{"formula": "K2CdSnBi2", "sg": "P3m1", "case": "fixed K2PbSnBi2 cell", "xc": "optB86b-vdW", "D(E) averaged from about 0.2 eV below to about 0.2 eV above EF [states/eV per atom]": 0.317}
{"formula": "P-6m2 TaN(10-10) on P6/mmm LaGa2(10-11), fit 4", "xc": "r2SCAN+rVV10", "separation work [J/m2]": 1.85, "d_min (film–substrate) [angstrom]": 2.00, "Φ(TaN) − Φ(LaGa2) [eV]": 1.84}
{"formula": "CaY2HfAs4", "sg": "P2/m", "xc": "r²SCAN", "modulus of rigidity [GPa]": 56.4, "Young's modulus of elasticity [GPa]": 138, "Poisson's ratio ν": 0.22, "density [g/cm³]": 6.14, "bulk modulus −V(∂P/∂V) [GPa]": 82.1, "AU": 0.52}
{"formula": "alpha-SrAl2O4", "xc": "r²SCAN", "average linear thermal expansion coefficient at 100 K [ppm/°C]": 4.2, "average linear thermal expansion coefficient at 200 K [ppm/°C]": 6.4, "average linear thermal expansion coefficient at room temperature [ppm/°C]": 7.6, "average linear thermal expansion coefficient at 400 K [ppm/°C]": 8.4, "average linear thermal expansion coefficient at 500 K [ppm/°C]": 8.9, "average linear thermal expansion coefficient at 700 K [ppm/°C]": 9.3}